1. Rh-Pd compound RhPd (space group I4<sub>1</sub>/amd), +2% [001] uniaxial strain: PBEsol+DMFT electronic heat capacity coefficient γ 11.012 mJ/(mol K²)
2. Hf-Cu-Au-Ga compound Hf<sub>2</sub>CuAuGa<sub>2</sub> (space group P3m1): r²SCAN cohesive energy 4.79 eV/atom, states at Fermi level 0.24 per eV per atom, unenhanced Sommerfeld coefficient 3.36 mJ/(mol K²), density 12.21 g/cm³, formation energy with spin-orbit coupling -0.524 eV/atom
3. Ni-Rh-Zn compound NiRh<sub>2</sub>Zn (space group Cm): r²SCAN energy above hull 86 meV/atom, cohesive energy 4.38 eV/atom, states at Fermi level 0.93 per eV per atom, unenhanced Sommerfeld coefficient 8.76 mJ/(mol K²), density 10.68 g/cm³
4. La<sub>2</sub>Pt<sub>2</sub>O<sub>5</sub> (lanthanum platinum oxide) (space group P4<sub>2</sub>/m): r²SCAN vibrational entropy (50 K) 18.9 J/(mol K), vibrational entropy (100 K) 62.1 J/(mol K), vibrational entropy (200 K) 144.0 J/(mol K), vibrational entropy (298 K) 210.6 J/(mol K), vibrational entropy (600 K) 350.1 J/(mol K), vibrational entropy (1000 K) 460.8 J/(mol K)